orthorhombic MgTaVO6 (Amm2)
functional: DFT-r2SCAN
cell volume V (18 atoms): 280.7 Å³

rhombohedral Na2SrPbBr6 (R3)
functional: r2SCAN+rVV10
cell volume V (hexagonal axes, Z = 3): 979.5 Å³

tetragonal lithium metaniobate (LiNbO3) (P4mm)
functional: MACE-MPA-0 (machine-learned potential)
cell volume V (5 atoms): 67.14 Å³

rhombohedral PbBi2MgO6 (R3)
functional: DFT-r2SCAN
cell volume V (hexagonal axes, 30 atoms): 423.6 Å³

GeSi5 (Imm2)
functional: Tersoff (force field)
cell volume V (12 atoms): 245.2 Å³
volume per atom: 20.44 Å³

cubic V6IrPd (Pm-3)
functional: DFT-r2SCAN
cell volume V: 108.2 Å³
number of formula units Z: 1

monoclinic disilver sulfide (Ag2S) (C2/m)
functional: rVV10
cell volume V (Z = 4): 243.4 Å³
volume per atom: 20.28 Å³

ZrTa5Nb4 (P4/mmm)
functional: DFT-PBEsol
cell volume V: 180.5 Å³
number of atoms in the cell: 10